Simulation summary

Within rev-vdW-DF2, CuGaO2 [Cmc21] (+3% biaxial strain in the (010) plane) is found to have a cell parameter a of 3.298 Å, a cell length b of 5.673 Å, a c of 10.30 Å, a ρ of 5.699 g cm⁻³, an average nearest-neighbor distance of 1.902 Å and a min. O–1NN distance of 1.846 Å. Experimentally, unstrained CuGaO2 (R-3m) has a density of 6.034 g/cm³ (X-ray).
Within r2SCAN+rVV10, averaged at 300 K, Cs2TlSbI6 [C2/m] is found to have an avg. mh* of 0.17 m0.
Within PET-OMat-S (machine-learned potential), tetragonal ZrTaNb2N4 [No. 99] is found to have an average volume per atom of 11 Å³/atom.
Na2H(OH) [Pnma] was studied in PBE, where its ρ equals 1.60 g cm⁻³, its E_hull (compound itself excluded from the hull) equals 17 meV atom⁻¹ and its crystal binding energy relative to isolated atoms equals 2.82 eV/atom.
Within HSE06, trigonal Rb2CaMg(BO3)2 [No. 164] is found to have a ΔEf of -2.4 eV/atom.
monoclinic InGa2Al3P6 [No. 8] was studied in GFN1-xTB (tight binding), where its G_VRH equals 35.53 GPa and its VRH-averaged elastic modulus E equals 91.36 GPa.
Within r²SCAN, orthorhombic ScOsBe2B2 [No. 65] (no spin) is found to have a ΔEf of -0.3 eV/atom.
Within PBEsol, tetragonal Nb2MoRu [No. 123] is found to have a calculated Eg of 0.0 eV.